First-principles data

Formula; Space group; Functional; Total magnetic moment [μB/formula unit]
NbLiSi₂; No. 139; r2SCAN; 0.00
InIr₂Y; No. 225; r2SCAN; 0.00
Pt₃Pd₄Co; No. 12; r2SCAN; 4.53
Zn₂RhCo₂; No. 139; optB86b-vdW; 3.1
WRhYO₆; No. 4; r2SCAN; 0.00
YCu3ScTc3O12; R-3; r2SCAN+U+rVV10; 6.0
ZnNi₂HfSb₂; No. 160; r2SCAN; 0.00
Al₄GaZn₃; No. 156; r2SCAN; 0.00